First-principles data

Crystal	Space group	System	Method	Remark	Result	measured
GeZrO3	I4/m, No. 87	-	rev-vdW-DF2	-	hole mass (harmonic mean over directions) 1.660 m_e	-
zinc-blende ZnS	F-43m, No. 216	-	r2SCAN+D3(BJ)	-	hole mass (harmonic mean over directions) 0.399 m_e	hole mass 0.59 m_e (zincblende, 300 K)
MgCdZn2Se3S	Cm	-	PBEsol	-	hole mass (harmonic mean over directions) 0.313 m_e; energy of mixing from MgCdZn2Se4 and MgCdZn2S4 in the Cm structure -6.700 meV/atom	-
MgGa2GeN4	I-4, No. 82	-	r2SCAN	-	hole mass (harmonic mean over directions) 0.526 m_e	-
3C-SiC	F-43m	-0.5% biaxial strain in the (001) plane	PBEsol	-	hole mass (harmonic mean over directions) 0.492 m_e; energy relative to the unstrained cell 0.913 meV/atom; mean in-plane stress, positive in tension -2.181 GPa	unstrained SiC (3C, F-43m): hole mass 0.45 m_e
ordered Mg0.5Zn0.5Se	R-3m, No. 166	shear strain of +1.12% between the [11-20] and [0001] directions	PBEsol	doubtful: the gap is so narrow that the bands may be inverted	hole mass (harmonic mean over directions) 0.543 m_e	-
calcium carbodiimide	R-3m, No. 166	-	r2SCAN	-	hole mass (harmonic mean over directions) 0.871 m_e	-
cubic barium difluoride	Fm-3m, No. 225	pressurized to 7.5 GPa	PBE	doubtful	hole mass (harmonic mean over directions) 3.511 m_e	-